r²SCAN gives LaAuPb3 [I4mm] a unit-cell volume (Z = 2) of 301.7 Å³.